DFT results

According to r2SCAN meta-GGA, Mo2GaC MAX phase (space group P63/mmc) has a resistivity times mean free path along worst axis of 16.2 ×10⁻¹⁶ Ω m².

According to r2SCAN meta-GGA, Sc4Cu3Zn (space group Pmmm) has a resistivity times mean free path along worst axis of 11.7 ×10⁻¹⁶ Ω m².

At the r2SCAN meta-GGA level, Pd2Zn3 intermetallic (space group R-3m) shows a resistivity times mean free path along worst axis of 21.5 ×10⁻¹⁶ Ω m².

At the r2SCAN meta-GGA level, RhAsO4 (space group Cmmm) shows a resistivity times mean free path along worst axis of 144 ×10⁻¹⁶ Ω m².

At the r²SCAN+rVV10 level, Ag5Au2Te4 (silver gold telluride) (space group C2/m) shows a resistivity times mean free path along worst axis of 232 ×10⁻¹⁶ Ω m².

At the r2SCAN meta-GGA level, MnSi (manganese silicide) (space group P21/c) shows a resistivity times mean free path along worst axis of 26.7 ×10⁻¹⁶ Ω m² and a spin polarisation of current of -47 %.

At the r2SCAN meta-GGA level, Nb12Rh3Ir intermetallic (space group Pmmm) shows a resistivity times mean free path along worst axis of 15.9 ×10⁻¹⁶ Ω m².

At the r2SCAN meta-GGA level, P1 Si1 Ta4 (space group P4/mcc) shows a resistivity times mean free path along worst axis of 15.8 ×10⁻¹⁶ Ω m².

At the r2SCAN meta-GGA level, La6Al7 intermetallic (space group R-3m) shows a resistivity times mean free path along worst axis of 37.7 ×10⁻¹⁶ Ω m² and a spin polarisation of current of -1 %.

At the r2SCAN meta-GGA level, Y6Rh2Ga (space group Immm) shows a resistivity times mean free path along worst axis of 50.8 ×10⁻¹⁶ Ω m².

According to r2SCAN meta-GGA, Sr3Ni intermetallic (space group Pnma) has a resistivity times mean free path along worst axis of 69.6 ×10⁻¹⁶ Ω m².

According to r2SCAN meta-GGA, Cr2NiRu (space group P4/mmm) has a resistivity times mean free path along worst axis of 6.86 ×10⁻¹⁶ Ω m².

According to r2SCAN meta-GGA, CaYMg14 intermetallic (space group P4/mmm) has a resistivity times mean free path along worst axis of 24.1 ×10⁻¹⁶ Ω m².

According to r2SCAN meta-GGA, Fe2Pd9Cu intermetallic (space group P4/mmm) has a resistivity times mean free path along worst axis of 12.7 ×10⁻¹⁶ Ω m² and a spin polarisation of current of 45 %.

At the r2SCAN meta-GGA level, CaCuAlSi2 (calcium copper aluminum silicide) (space group I-4m2) shows a resistivity times mean free path along worst axis of 26.7 ×10⁻¹⁶ Ω m².

According to r2SCAN meta-GGA, Zr4NbTe4 (zirconium niobium telluride) (space group I4/m) has a resistivity times mean free path along worst axis of 43.6 ×10⁻¹⁶ Ω m².

At the r2SCAN meta-GGA level, ThAu2Si2 (thorium gold silicide) (space group I4/mmm) shows a resistivity times mean free path along worst axis of 26.8 ×10⁻¹⁶ Ω m².

According to r2SCAN meta-GGA, CrIrPd2 intermetallic (space group P4/mmm) has a resistivity times mean free path along worst axis of 7.35 ×10⁻¹⁶ Ω m².

At the r²SCAN+rVV10 level, Nb2PdTe6 (space group C2/m) shows a resistivity times mean free path along worst axis of 290 ×10⁻¹⁶ Ω m².

According to r2SCAN meta-GGA, Ca2Pd3Al5 intermetallic (space group Ibam) has a resistivity times mean free path along worst axis of 21.5 ×10⁻¹⁶ Ω m².

At the r²SCAN+rVV10 level, La8Ir3AsTe4 (space group R-3m) shows a resistivity times mean free path along worst axis of 43.4 ×10⁻¹⁶ Ω m² and a spin polarisation of current of -3 %.

According to r2SCAN meta-GGA, CaRuGe3 (calcium ruthenium germanide) (space group I4mm) has a resistivity times mean free path along worst axis of 17.5 ×10⁻¹⁶ Ω m².

According to r2SCAN meta-GGA, NiRh2Ir intermetallic (space group I4/mmm) has a resistivity times mean free path along worst axis of 11.7 ×10⁻¹⁶ Ω m².

According to r2SCAN meta-GGA, HfMn4P2 (space group P42/mnm) has a resistivity times mean free path along worst axis of 28.8 ×10⁻¹⁶ Ω m².